Computed values

According to r2SCAN, orthorhombic Ti3Sn has a density of 6.03 g/cm³, an energy above competing phases of 5 meV/atom, a cohesive energy of 4.67 eV/atom and a states at Fermi level of 0.71 per eV per atom. In the lab, Ti3Sn (P63/mmc) shows a density of 6 g/cm³.

At the r2SCAN level, hexagonal ScHf3Ti2 [#189] shows a sizes of spin moments (with spin-orbit coupling, Ti) of 0.82 μB.

According to r²SCAN+rVV10, a half-Heusler YNiSb(110)/orthorhombic CaSO4(100) stack has a work of separation of 0.985 J/m², a shortest distance across of 2.30 Å and an interface dipole of 0.158 eV.

At the PBEsol level, tetragonal Na2KPS4 [#121] shows a static dielectric constant of 8.3.